First-principles data

- Ge4SSe2Te (R3m): LDA computed smallest valence-to-conduction band gap at the same k-point 0.593 eV
- As1 B2 Ga2 N3 (R3m, No. 160): r2SCAN ρ_calc 5.383 g/cm³, avg. NN distance r_NN 1.731 Å, cell parameter a 3.120 Å, cell length c 30.51 Å, average As-site bond length (3 nearest neighbors) 1.979 Å
- Cu2 Ta1 (Fmmm, No. 69): r2SCAN ρ_calc 12.46 g/cm³, avg. NN distance r_NN 2.565 Å, cell parameter a 3.928 Å, lattice parameter b 3.936 Å, cell length c 10.62 Å, average Ta-site bond length (12 nearest neighbors) 2.748 Å
- Ta3Lu on amorphous HfO2: r2SCAN (remark: a learned potential made the glass) vacuum work function of the electrode cleaved from the insulator 3.27 eV, ideal work of separation with unrelaxed surfaces 3.75 J m-2
- Bi2 C1 Sc2 Y2 (I4/mmm, No. 139): r2SCAN DOS(E_F) (with SOC) 0.50 per eV per atom
- Hf2 Mn7 (C2, No. 5): r2SCAN formation energy -0.1 eV per atom
- Cr2RhIr (Pmm2): r2SCAN bulk modulus 203 GPa
- Al1 Ga3 N3 P1 (P3m1, No. 156): r2SCAN formation energy -0.5 eV per atom
- (001) Ag2 Se4 Sn3 surface (C2/m, No. 12), Ag-terminated, with Se beneath: r²SCAN+rVV10 vertical relaxation of surface silver (negative towards the centre of the slab) -0.46 Å
- Ga2 Ni2 Y1 (I4/mmm, No. 139): r2SCAN absorption cross section per particle volume (C_abs/V) for a small sphere immersed in water, 400 to 700 nm 23 μm²/μm³, absorption cross section per particle volume (C_abs/V) for a small sphere immersed in water, 700 to 1350 nm 5.3 μm²/μm³
- B6 Br1 Cs3 H12 Se4 (P63mc, No. 186), at a temperature of 300 K: r2SCAN third-order force as a percentage of the second-order force for classical thermal displacements 17
- cubic Mo(110) deposited on cubic Gd2O3(110): r²SCAN+rVV10 (remark: this method failed a lab check: work of separation) work of separation 1.50 J m-2
- C1 Sb1 Ti2 (R-3m, No. 166): r2SCAN V_zz at the Sb nucleus -27.7 ×10²¹ V/m², EFG asymmetry (Sb) 0.00, abs(C_Q) for Sb 364 MHz, frequency of the uppermost Sb NQR line 109 MHz
- As2 Ni1 O7 Zn1 (P21/c, No. 14): r²SCAN+U formation energy -1.5 eV per atom
- Al4 O8 Si1 (C2/m, No. 12), Ti_{Al}, atomic position 4i: 0.24, 0, 0.64: r²SCAN with HSE06 band edges (0/+1) donor level above the valence band 3.63 eV, (0/+1) donor level below the conduction band 3.00 eV, (-1/0) acceptor level above the valence band 5.99 eV, (-1/0) acceptor level below the conduction band 0.64 eV
- HgH10C6O2 (P21/c, No. 14): r²SCAN+rVV10 magnetization M 0.0 μB/atom
- Pd1 Pt1 Rh1 Sn1 (Pmmm, No. 47): r2SCAN absorptive part of the interband relative permittivity at 0.5 eV 22, absorptive part of the interband relative permittivity at 0.75 eV 32, absorptive part of the interband relative permittivity at 1 eV 43, absorptive part of the interband relative permittivity at 1.25 eV 50, absorptive part of the interband relative permittivity at 1.5 eV 44, absorptive part of the interband relative permittivity at 2 eV 28
- Al4 Cu1 (Cmmm, No. 65): r2SCAN current spin polarization (I_maj − I_min)/(I_maj + I_min) 0.00 %, lowest intraband plasma frequency over all polarization directions 7.59 eV, ω_p (maximum over directions) 8.79 eV, resistivity × mean free path (ρλ) 8.1 10⁻¹⁶ Ω m², resistivity–mean free path product along the most favorable axis 7.4 10⁻¹⁶ Ω m², ρ × λ (worst-case axis) 9.6 10⁻¹⁶ Ω m²
- Mo4 O3 Zr9 (P63/mmc, No. 194), N_{O}, substitution level 1/6: HISS N(E) within ~0.4 eV of E_F 0.431 states/eV per atom
- PdAu2 (Immm): MS2 ρ_calc 17.23 g/cm³, DOS at E_F 0.32 per eV per atom
- (110) B1 Co1 F5 surface (C2/c, No. 15), F-terminated, with BF beneath: r²SCAN+U local magnetic moment of the topmost Co atoms 2.58 μB
- Nb1 O8 Sb3 (Pc, No. 7): r2SCAN formation energy -1.9 eV per atom
- alpha-NiMoO4 (C2/m, No. 12): r²SCAN+U (remark: the magnetic order is undecided) magnetization M 0.3 μB/atom
- cubic ZnS(110)/trigonal SiO2(10-10) stack: r²SCAN+rVV10 with HSE06 band edges VBO (ZnS relative to SiO2) 2.48 eV, CBO (ZnS relative to SiO2) -1.99 eV [measured: the interface of SiO2 with ZnS: valence band offset = 2.8 eV (ZnS's edge is the higher, (111) face)]